First-principles data

Tl₃Tm₃US₈ (R3̄m); r²SCAN+rVV10; cell volume (hexagonal axes, Z = 3): 1204 Å³
AgSn₄Se₈ (R3̄m); r²SCAN+rVV10; cell volume (hexagonal axes): 1017 Å³; number of formula units Z: 3; volume per atom: 26.08 Å³
Ti₃MoC₂N₂ (Cmmm); MACE-MPA-0 (machine-learned potential); cell volume (Z = 2): 158.0 Å³
CdZn₂SeTe₂ (P3m1); DFT (r2SCAN); cell volume: 172.2 Å³; number of formula units Z: 1; volume per atom: 28.70 Å³